PET-OMAD-S (machine-learned potential) predicts that tetragonal MoGeSi (I4mm) has a cell volume (Z = 2) of 84.18 Å³.
r²SCAN gives Lu2HfS5 (Cmcm) a cell volume (32 atoms) of 818.6 Å³.
HSE predicts that rhombohedral Zn$_2$STe (R3m) has a cell volume (hexagonal axes) of 584.0 Å³ and a number of formula units Z of 6.
r2SCAN+rVV10 gives monoclinic TlGeCl$_3$ (P2$_1$/m) a cell volume (10 atoms) of 278.9 Å³.
HSE gives Al6P3AsSb2 (P3m1) a cell volume of 283.4 Å³ and a number of atoms in the cell of 12.
HSE gives tetragonal USbSe (P4/nmm) a cell volume (Z = 2) of 158.3 Å³ and a volume per atom of 26.38 Å³.
PET-MAD-S 1.6 (machine-learned potential) predicts that Si3CN4 (Pm) has a cell volume (8 atoms) of 84.67 Å³ and a volume per atom of 10.58 Å³.
r²SCAN predicts that tetragonal Sr$_5$Au$_4$Ge (P4/mmm) has a cell volume (10 atoms) of 277.6 Å³.